Within r2SCAN meta-GGA, orthorhombic FeIr3O8 [Immm] is found to have a unit cell volume (24 atoms) of 253.4 Å³ and a volume per atom of 10.56 Å³.

Within HSEsol, Ge5Si3 [R3m] is found to have a unit-cell volume (hexagonal axes) of 511.1 Å³ and a number of formula units Z of 3.